Calculated properties

Within DFT (PBE), Al2InN3 (P-3m1) is found to have a unit-cell volume (Z = 1) of 59.67 Å³ and a volume per atom of 9.945 Å³.
Within r2SCAN+rVV10, Zn4Cd12TeSe15 (R3m) is found to have a unit-cell volume (hexagonal axes) of 2604 Å³ and a number of formula units Z of 3.
cubic double perovskite WMgBa2O6 was studied in HSE06 hybrid DFT, where its unit-cell volume (40 atoms) equals 531.6 Å³.
InNi2Si2 (I4/mmm) was studied in r2SCAN meta-GGA, where its unit-cell volume equals 146.9 Å³, its number of atoms in the cell equals 10 and its volume per atom equals 14.69 Å³.